Simulation summary

We ran r²SCAN with HSE06 band edges on Ce_Ca in SrCa3Hf4O12 in Pm (site 1b at 0.98 0.5 0.91) and found that its trap level Et − Ev (2+/+) is 2.74 eV, its trap depth Ec − Et (2+/+) is 3.33 eV, its trap level Et − Ev (+/0) is 5.60 eV and its trap depth Ec − Et (+/0) is 0.47 eV.
We ran DFT-HSE06 on V_H in C22H8F8 in P-1 (site 2i at 0.52 0.44 0.86) and found that its trap level Et − Ev (0/-) is 3.04 eV and its trap depth Ec − Et (0/-) is 0.39 eV.
We ran PBE0 on Sr on Hf's site next to a vacancy of O in monoclinic HfO2 in P21/c and found that its trap level Et − Ev (0/-) is 4.74 eV and its trap level Et − Ev (-/2-) is 5.31 eV.
When C_P in ordered In0.75Al0.25P in P-43m is calculated with r²SCAN with HSE06 band edges, the trap level Et − Ev (0/-) is 0.08 eV and the trap depth Ec − Et (0/-) is 1.92 eV.
When Y_Si in β-Si3N4 is calculated with DD-RSH-CAM, the trap level Et − Ev (0/-) is 1.39 eV and the trap depth Ec − Et (0/-) is 5.53 eV.
When N on O's site in tetragonal LaVO4 in I41/amd is calculated with r²SCAN with HSE06 band edges, the trap level Et − Ev (+/0) is 1.33 eV, the trap depth Ec − Et (+/0) is 3.25 eV, the trap level Et − Ev (0/-) is 2.30 eV and the trap depth Ec − Et (0/-) is 2.28 eV.
When O vacancy in ZnTa2O6 in Pbcn (site 8d at 0.22 0.46 0.57) is calculated with DD-RSH-CAM (remark: further charges may be stable), the trap level Et − Ev (2+/0) is 4.36 eV and the trap depth Ec − Et (2+/0) is 1.40 eV.
When Zr_i in tetragonal ZrO2 is calculated with r²SCAN with HSE06 band edges (remark: further charges may be stable), the trap level Et − Ev (2+/+) is 4.02 eV and the trap depth Ec − Et (2+/+) is 1.68 eV.
We ran DFT-HSE06 on W on In's site in bixbyite In2O3 in Ia-3 (site 24d at 0.28 0 0.25) and found that its trap level Et − Ev (3+/2+) is 2.23 eV and its trap depth Ec − Et (3+/2+) is 0.36 eV.
When V_Cu in CuHg2AlS4 in I-4 is calculated with DFT-HSE06, the trap level Et − Ev (0/-) is 0.05 eV and the trap depth Ec − Et (0/-) is 1.29 eV.
We ran r²SCAN with HSE06 band edges on interstitial Sr in SrCa5S6 in C2/m (remark: further charges may be stable) and found that its trap level Et − Ev (2+/+) is 3.23 eV, its trap depth Ec − Et (2+/+) is 0.19 eV, its trap level Et − Ev (+/0) is 3.37 eV and its trap depth Ec − Et (+/0) is 0.06 eV.
When Cl_O in Na5Nd4Si4O16F in I-4 (site 8g at 0.11 0.38 0.03) is calculated with r²SCAN with HSE06 band edges (remark: 4f levels left out), the trap level Et − Ev (+/-) is 5.09 eV and the trap depth Ec − Et (+/-) is 1.24 eV.